Calculated properties

HoRu2Ge2 (1 0 0) surface (No. 139), 8.4 Å thick film by GGA-PBEsol => average nearest-neighbour interatomic distance 2.541 Å, geometric slab thickness excluding atomic radii 6.518 Å, min. internuclear distance 2.386 Å
Sm2CoScO6 (No. 14), point defect O(i), in the growth environment that most promotes this defect by r2SCAN with HSE06 band edges (remark: further charges may be stable) => formation energy at the VBM for charge state 0 2.75 eV, formation energy at the VBM for charge state -1 5.91 eV, formation energy at the VBM for charge state -2 8.94 eV
Cd4BeSeTe4 (I-4m2) by SOGGA => directionally averaged hole effective mass (harmonic mean) 0.184 m0
RbNbO3 (No. 99) by GGA-PBEsol => lowest zone-center optical phonon frequency (negative if imaginary) 109.7 cm-1, mean clamped-ion dielectric constant 4.255, zero-frequency electronic refractive index (directional average) 2.063, optical birefringence (extraordinary minus ordinary) -0.350
CaFeV(P2O7)2 (No. 1) by r2SCAN+U => m*_DOS (electrons) 17 m0, effective density of states in the conduction band at room temperature 1.8e+21 per cm³, E(next same-spin CB) − E(lowest CB) 0.04 eV, energy separation to the opposite-spin conduction band minimum 1.72 eV, effective mass of holes 18 m0, density-of-states mass md* for holes 8.2 m0
YTe2 (No. 129) by r2SCAN+rVV10 => atomic volume 28.9 Å³ per atom
MoBr2F (No. 15) by r2SCAN+U+rVV10 => calculated density 4.76 g/cm^3, energy above the convex hull of competing phases 132 meV/atom
Ag2Zn3F8 (C2/m), Al on Zn's site, site 2a at 0 0 0, in the growth that favours it most by r2SCAN with HSE06 band edges => formation energy at the VBM for charge state +1 -1.16 eV, formation energy at the VBM for charge state 0 2.32 eV
Y2MnCrO6 (0 1 0) surface (No. 14), terminated by 2 O over Y, pattern: 2 of 2 that end so, from the bulk band edges by HSE06 => E_vac − E_VBM 5.96 eV
Rb4PoO (No. 63) by r2SCAN+rVV10 => enthalpy of formation -1.11 eV per atom
Ba2CrO4 (No. 14) by r2SCAN+U shifted to the HSE06 gap => long-wavelength limit of the optical refractive index n∞ 1.94, high-frequency dielectric constant ε∞ 3.76, n(589 nm) 1.99, birefringence in the long-wavelength limit 0.074, double refraction for 589 nm light 0.083, Vd 26
LiSr4CuSe2F6 (P-4m2) by r²SCAN => atomic volume 17.5 Å³ per atom
CaPdTe (No. 186) by r²SCAN => Pugh's ratio B/G 2.64, compressional wave velocity 3.73 km/s, shear wave velocity 1.87 km/s, average sound velocity 2.10 km/s, Debye temperature TD 216 K, κ_min 0.50 W/m-K
Ti3Ni4Ge4 (No. 71) by vdW-DF3-opt1 => atomic volume 13.5 Å³ per atom
sulvanite-type Cu3TaSe4 (P-43m), electrons by HSE06 + SOC => maximum PF/τ at room temperature 16 ×10¹⁰ W/(m K² s), maximum PF/τ at 600 K 32 ×10¹⁰ W/(m K² s), maximum PF/τ at 900 K 39 ×10¹⁰ W/(m K² s)
chalcopyrite Ga0.5Al0.5As, point defect Si(Ga) by r2SCAN with HSE06 band edges (remark: further charges may be stable) => (+/-) CTL above the VBM 1.92 eV, (+/-) CTL below the CBM 0.16 eV
Mg2Pb4Se5Te (P3m1) by HISS => atomic volume 35.0 Å³ per atom
TlGe3SbTe5 (No. 8) by r2SCAN+rVV10 => incompressibility 29 GPa
Zr3SSe5 (No. 156), (0001)-plane biaxial strain: +2% by rVV10 (remark: without LO-TO splitting) => highest optical phonon frequency at Γ 282 cm-1
C16H10O10Zn2 (No. 2) by r2SCAN+rVV10 shifted to the HSE06 gap => direct optical absorption onset E_onset at 1 μm⁻¹ 3.52 eV, computed absorption edge offset above Eg 0.00 eV, direct optical absorption onset E_onset at 10 μm⁻¹ 3.52 eV, α at 589 nm (direct transitions only) 0.00 per μm, theoretical maximum power conversion efficiency of a 0.5 μm thick solar cell from direct absorption 1.2 %
Y8RuZn2 (No. 12) by r²SCAN => saturation magnetisation μ_0M_s 0.035 T, spin polarization at EF 0.0 %
film of tetragonal Sn(100) on cubic LiZn(100) by r2SCAN+rVV10 => W_sep 1.58 J m⁻², shortest interatomic distance across the interface 2.87 Å, contact potential difference Φ(film) − Φ(substrate) 0.666 eV
AuCoCl3 (Cmc21), on the lattice of AgCoCl3 by r2SCAN+D3(BJ) => electron effective mass 2.35 m0
TiMn4Al3 (No. 123) by r²SCAN => modulus of rigidity 38.3 GPa, Young's modulus E 101 GPa, Poisson's ratio 0.32, calculated density 5.10 g/cm^3, hydrostatic bulk modulus 90.9 GPa, universal elastic anisotropy (AU) 63
Fr5HF4 (No. 87) by r²SCAN => atomic volume 30.0 Å³ per atom
DyHCl2 (No. 194) by rev-vdW-DF2 => enthalpy of formation -1.95 eV per atom
double perovskite Sr2CaTeO6 by r2SCANh => low-frequency dielectric constant 12.7
CuZnMnSnSe4 (No. 82) by r2SCAN+rVV10 => elastic stiffness constant C16 -1.1 GPa
K3Tl(TeO3)2 (No. 147) by HSE06 => computed minimum direct band gap 4.27 eV, computed Eg (with SOC) 3.61 eV, calculated density 4.40 g/cm^3, energy above the convex hull of competing phases 24 meV/atom
Cd4SeS3 (Pmn21), electrons by HSE06 + SOC => S (600 K, doping 1e+18 cm⁻³) -350 μV K⁻¹, S (600 K, doping 1e+19 cm⁻³) -167 μV K⁻¹, S (600 K, doping 1e+20 cm⁻³) -51 μV K⁻¹
PbMgFe2O6 (R3) by r2SCAN+U => hull distance 35 meV/atom, calculated density 6.57 g/cm^3, E_form (SOC) -1.737 eV per atom
Cs3AgCr2O8 (P-3m1) by r²SCAN => atomic volume 18.9 Å³ per atom